Simulation summary

According to DFT-r2SCAN, L12 TaIr3 (Pm-3m) has a cell volume V (4 atoms) of 59.20 Å³.

According to DFT-r2SCAN, ThPtAu2 (Pmmn) has a cell volume V of 165.1 Å³, a number of formula units Z of 2 and a volume per atom of 20.64 Å³.

At the r2SCAN+rVV10 level, ThNI (Pmmn) shows a cell volume V of 180.4 Å³ and a number of atoms in the cell of 6.

According to DFT-r2SCAN, TaNi2P (Pnma) has a cell volume V of 196.2 Å³, a number of atoms in the cell of 16 and a volume per atom of 12.26 Å³.

According to MACE-MPA-0 (machine-learned potential), BaSrInBiSe6 (F-43m) has a cell volume V (Z = 4) of 1290 Å³.

At the PET-MAD-S 1.6+D3(BJ) (machine-learned potential) level, NaLuPoTe (R-3m) shows a cell volume V (hexagonal axes, 24 atoms) of 728.2 Å³ and a volume per atom of 30.34 Å³.

According to DFT-r2SCAN, Pd16SiBi7 (I4/mmm) has a cell volume V (48 atoms) of 874.1 Å³ and a volume per atom of 18.21 Å³.

At the DFT-PBEsol level, BaMn2NAs (I4mm) shows a cell volume V of 161.5 Å³ and a number of atoms in the cell of 10.

At the r2SCAN+SOC level, YSiGe (P6_3/mmc) shows a cell volume V of 122.2 Å³ and a number of formula units Z of 2.

According to revPBE, Ag2In (R-3m) has a cell volume V (hexagonal axes, Z = 3) of 187.6 Å³.

According to PET-OMat-S (machine-learned potential), CrNbCN (R3m) has a cell volume V (hexagonal axes) of 121.7 Å³ and a number of atoms in the cell of 12.

According to DFT-r2SCAN, In3Al2NSb4 (R3m) has a cell volume V (hexagonal axes, Z = 3) of 858.3 Å³.